Calculated properties

1. Cd2SnS3 [C2/c]: hybrid DFT (HSE06) (remark: doubtful: it includes the strain energy of another functional's geometry) total energy with respect to the Immm-ordered phase -10.57 meV/atom